Simulation summary

CeO$_6$Tl$_2$U (space group Fm$\bar{3}$m, cubic) | HSE06 | computed band-gap energy 2.73 eV
Cu$_2$LaPt$_3$ (space group P6/mmm, hexagonal) | r2SCAN | ε$_2$^inter(0.5 eV) 23 | ε$_2$^inter(0.75 eV) 24 | ε$_2$^inter(1 eV) 32 | ε$_2$^inter(1.25 eV) 41 | ε$_2$^inter(1.5 eV) 32 | ε$_2$^inter(2 eV) 24
Li$_2$O$_6$PaTa (space group P2$_1$/c, monoclinic) | r²SCAN shifted to the HSE06 gap | threshold energy for direct absorption of 1 per micrometer 5.15 eV | computed absorption onset relative to the band gap 0.27 eV | threshold energy for direct absorption of 10 per micrometer 5.55 eV | absorption coefficient at 589 nm from direct transitions 0.00 per μm | theoretical maximum power conversion efficiency of a 0.5 μm thick solar cell from direct absorption 0.0 %
I$_6$Mg$_2$V (space group C2/m, monoclinic), freestanding sheet, number of layers: 1 | r²SCAN+rVV10 | E$_{vac}$ − E$_{CBM}$ 3.08 eV
Zr3C2As (space group P63/mmc) | r2SCAN | formation energy per atom -1.11 eV per atom
Be$_5$O$_6$Zn (space group P31m, trigonal) | r2SCAN | computed band-gap energy 5.81 eV
Sr2BiI (space group R-3m), on the lattice of Ca2BiI | SCAN0 | computed band-gap energy 1.93 eV
IrNiO$_6$Pt (space group P$\bar{3}$1c, trigonal), calculated at 300 K | r²SCAN+U | force from third-order IFCs as % of that from second-order IFCs at classical thermal displacements 14 | four-phonon percentage of the total scattering rate of heat-carrying phonons 5 | Wigner coherence term as a percentage of total κ$_L$ 2
Co$_3$Sc$_2$Zr (space group P$\bar{3}$m1, trigonal) | r²SCAN with spin–orbit coupling | zirconium orbital moment m$_{orb}$ for S ∥ c -0.007 μ_B
Y4GaN3 (space group P63/mmc), neutral Y vacancy (6-fold site), 48-atom cell | r2SCAN (remark: doubtful) | mean density of states in a window of roughly ±0.4 eV centred on E$_F$ 0.240 states/eV per atom
FeMg$_2$Pd$_9$ (space group P4/mmm, tetragonal) | r2SCAN | average Bader volume per Mg atom 5.4 Å3 | average Bader volume per Fe atom 10.7 Å3 | average Bader volume per Pd atom 17.5 Å3
AgAuSn4 (space group I-4m2) | r2SCAN | Ag-4d N(E$_F$) per eV per Ag atom 0.062 | Au-5d N(E$_F$) per eV per Au atom 0.089 | Sn-5s N(E$_F$) per eV per Sn atom 0.069 | Sn-5p N(E$_F$) per eV per Sn atom 0.49